[DFT (r2SCAN)] ilmenite-type MnSnO3: net magnetic moment μ = 0.00 Bohr magnetons per atom
[DFT (r2SCAN)] BaCu2CdF8 (No. 97): net magnetic moment μ = 0.00 Bohr magnetons per atom